Computed values

crystal, space group, system, theory, remark, result
Ge6Si5C, Pm, "As substituting for Si (site 2 of 5), 1 in 10", MS-PBEl, -, density of states within about 0.4 eV of the Fermi energy 0.130 states/eV per atom
FeCo2InC, P4/mmm, -, r2SCAN, -, C11 335 GPa; C12 134 GPa; C13 99.0 GPa; C33 378 GPa; C44 62.6 GPa; C66 104 GPa
CaLa2Rh4Sn3, P-4m2, 119Sn nuclear gamma resonance (NGR) spectrum, r2SCAN, -, average isomer shift relative to CaSnO3 or SnO2 1.69 mm/s
Be2GeTiP4, I-4, -, PBEsol, -, min. optical phonon freq. at Γ (imag. as negative) 111.7 cm⁻¹
NdB, R-3m, -, r2SCAN+D4, -, modulus of rigidity (G) 26 GPa; E-modulus 68 GPa
HgCdS2, P3m1, -, r2SCAN+rVV10, -, relative change in cell parameter a (%) for a relative volume change of 1% 0.34; Δc/c0 in percent at a ΔV/V0 of 1% 0.32
orthorhombic Y3Ge5(010)/hexagonal MgTe(11-20) stack, -, -, r2SCAN+rVV10, -, shortest interatomic distance across the interface 2.64 Å; interface dipole potential -0.95 eV
BaWS4, I4_1/a, -, DSH, -, theoretical energy band gap 2.91 eV
Ga2SnVO4, P2_1/m, -, r2SCAN+U+rVV10, the magnetic order is undecided, net magnetic moment μ 0.00 μ_B/atom
a-Ni78W8P14 (at.%), -, -, r2SCAN, a learned potential made the glass, specific heat capacity in the harmonic approximation at 100 K 0.202 J/g·K; specific heat capacity in the harmonic approximation at 150 K 0.275 J/g·K; specific heat capacity in the harmonic approximation at 200 K 0.314 J/g·K; specific heat capacity in the harmonic approximation at 250 K 0.336 J/g·K; specific heat capacity in the harmonic approximation at 300 K 0.349 J/g·K; specific heat capacity in the harmonic approximation at 400 K 0.364 J/g·K
HfNbCGe, P-3m1, "+2.4% (11-20) biaxial strain, out-of-plane dimension fixed", r2SCAN, -, average nearest-neighbour interatomic distance 2.393 Å; smallest first-neighbour distance of germanium 2.812 Å; longest Ge–neighbour distance in the first coordination sphere 2.893 Å
TaCoNiGa, F-43m, -, r2SCAN, -, imaginary part of the dielectric constant due to interband transitions at 3 eV 18; imaginary part of the dielectric constant due to interband transitions at 5 eV 13